Crystal; Symmetry; Functional; Result
ZrIrPdCu; Pmmm; r2SCAN meta-GGA; "ratio of absorption cross-section to particle volume for a small sphere suspended in water at wavelengths of 400 to 700 nm 7.0 μm²/μm³; ratio of absorption cross-section to particle volume for a small sphere suspended in water at wavelengths of 700 to 1350 nm 1.8 μm²/μm³"
Gd3UO4Br4; Amm2; r2SCAN+rVV10; "bulk interlayer spacing 7.90 Å; minimum interatomic separation between neighbouring layers 3.66 Å"